First-principles data

rhombohedral SrMgNiGa (space group R3m, no. 160) was studied in r2SCAN, where its electronic density of states at the Fermi level N(EF) equals 0.51 per eV per atom.
Se vacancy in Sb4Se3S3 (space group Pmc21) (site 2a at 0 0.05 0.69) was studied in r²SCAN+rVV10 with HSE06 band edges (remark: further charges may be stable), where its E(+2/0) - E_VBM equals 1.00 eV and its E_CBM - E(+2/0) equals 0.49 eV.
Mg3SiO4F2 norbergite was studied in HSE06, where its electronic dielectric constant equals 2.42, its refractive index equals 1.55, its birefringence equals 0.024, its electronic zero-frequency reflectivity R(0) equals 0.047 and its αel equals 8.05 Å³ per formula unit. Experimentally, Mg3SiO4F2 (Pnma) has a refractive index of 1.573 (norbergite, at 589 nm).
Sc6TeS4 (space group C2/m) was studied in r2SCAN, where its formation energy per atom equals -1.77 eV/atom.
Within HSE06, rhombohedral RbNiAsO4 (space group R-3, no. 148) is found to have a V/N of 15.5 Å3/atom.
Within r²SCAN+rVV10, orthorhombic NiGe2 (space group Pnnm, no. 58) is found to have a DOS near EF (about ±0.4 eV) of 0.361 states/eV per atom.
Within r²SCAN+rVV10 with HSE06 band edges, YCuS2(100) covered by hexagonal BN(0001) is found to have a valence-band offset (BN minus YCuS2) of -0.58 eV and a conduction-band offset (BN minus YCuS2) of 2.28 eV.
tetragonal La12ScSn3 (space group P4/mmm, no. 123) was studied in r2SCAN, where its N(EF) including spin-orbit coupling equals 1.19 per eV per atom.
Within r2SCAN, trigonal SrCaAu2Ge2 (space group P-3m1, no. 164) is found to have a mean Bader atomic volume of strontium of 19.5 Å³, a mean Bader atomic volume of calcium of 13.8 Å³, a mean Bader atomic volume of gold of 29.7 Å³ and a mean Bader atomic volume of germanium of 25.0 Å³.
Within HISS, monoclinic ZrFePt2 (space group C2/m, no. 12) is found to have a calculated VBM–CBM gap of 0.00 eV.
Within r2SCAN, cubic YRhGa3 (space group Pm-3m, no. 221) is found to have a CIELAB lightness of 77, a CIE a* of -3, a b* value of 1 and a CIELAB chroma C* of 3.
monoclinic HfZrO (001) (space group P21/c, no. 14) was studied in r2SCAN, where its surface energy γ equals 2.03 J/m².
orthorhombic Sr2Ag9In3 (space group Cmcm, no. 63) was studied in r2SCAN, where its nearest-neighbour Ag–Ag distance equals 2.76 Å, its nearest-neighbour bond length d(Ag–In) equals 2.80 Å and its nearest-neighbour bond length d(Sr–Ag) equals 3.31 Å.
hexagonal SnTaS2 (space group P63/mmc, no. 194) was studied in r2SCAN, where its total magnetic moment per atom equals 0.00 Bohr magnetons per atom.
Within r²SCAN+rVV10 with HSE06 band edges, hexagonal MoS2(0001) covered by Ba2ZnSb2(011) is found to have a valence-band offset (Ba2ZnSb2 minus MoS2) of 1.23 eV and a conduction-band offset (Ba2ZnSb2 minus MoS2) of 0.399 eV.
Au(111)/ZrO2(100) (polar orthorhombic hafnia structure) was studied in r²SCAN+rVV10 with HSE06 band edges, where its electron barrier height equals 1.77 eV. When Au on ZrO2 is measured, the Schottky barrier for electrons is 3.5 eV (ALD film on (100) Si, internal photoemission).